DFT results

tetragonal Hf<sub>2</sub>RuPdBi<sub>2</sub> (I-42d) by r2SCAN meta-GGA => distance to the next valence band 0.00 eV
cubic PtSbAs (P2<sub>1</sub>3) by r2SCAN meta-GGA => distance to the next valence band 0.62 eV
tetragonal LiCdAsS<sub>4</sub> (I-4) by r2SCAN+rVV10 => distance to the next valence band 0.38 eV
triclinic Sn(PO<sub>4</sub>)(OH) (P-1) by r2SCAN meta-GGA => distance to the next valence band 0.20 eV
K2AuP (Cmcm) by r2SCAN+rVV10 => distance to the next valence band 0.58 eV
orthorhombic KBeScSe<sub>3</sub> (Cmcm) by r2SCAN meta-GGA => distance to the next valence band 0.12 eV
monoclinic Ra<sub>2</sub>LaPaO<sub>6</sub> (C2/m) by r2SCAN meta-GGA => distance to the next valence band 0.02 eV
Mg3BiSb (P21/m) by r2SCAN+rVV10 => distance to the next valence band 0.29 eV
orthorhombic CuZnAuO<sub>4</sub> (Imma) by r2SCAN meta-GGA => distance to the next valence band 0.09 eV
Rb3Pb2PaO6 (P-3m1) by r2SCAN meta-GGA => distance to the next valence band 0.21 eV
orthorhombic ordered Sr<sub>0.75</sub>Ca<sub>0.25</sub>Po (Cmmm) by r2SCAN+rVV10 => distance to the next valence band 0.00 eV
Bi2OSe2 (P4/nmm) by r2SCAN+rVV10 => distance to the next valence band 0.00 eV
C12H24Br2FeN24O6 (P-1) by r2SCAN+rVV10 => distance to the next valence band 0.24 eV
monoclinic CsKPbO<sub>3</sub> (C2/c) by r2SCAN meta-GGA => distance to the next valence band 0.00 eV
trigonal BaZrNb<sub>2</sub>O<sub>8</sub> (P-3m1) by r2SCAN meta-GGA => distance to the next valence band 0.03 eV
tetragonal Cs<sub>2</sub>CaCdP<sub>2</sub> (P-4m2) by r2SCAN+rVV10 => distance to the next valence band 0.00 eV
tetragonal BaAg<sub>2</sub>S<sub>2</sub> (I4<sub>1</sub>/amd) by r2SCAN+rVV10 => distance to the next valence band 0.00 eV
orthorhombic Tl<sub>2</sub>PO<sub>3</sub> (Pbca) by r2SCAN meta-GGA => distance to the next valence band 0.00 eV
trigonal Cs<sub>2</sub>SF<sub>6</sub> (P-3m1) by r2SCAN meta-GGA => distance to the next valence band 2.54 eV
cubic Au<sub>3</sub>NbTe<sub>4</sub> (P-43m) by r2SCAN+rVV10 => distance to the next valence band 0.00 eV
Y2Ti2O7 (Cmc21) by r2SCAN meta-GGA => distance to the next valence band 0.00 eV
Lu2Pd2O7 (Fd-3m) by r2SCAN meta-GGA => distance to the next valence band 0.00 eV
trigonal ordered In<sub>0.5</sub>Al<sub>0.5</sub>F<sub>3</sub> (P-31c) by r2SCAN meta-GGA => distance to the next valence band 0.00 eV
monoclinic K<sub>2</sub>PbZrS<sub>4</sub> (P2/m) by r2SCAN+rVV10 => distance to the next valence band 0.94 eV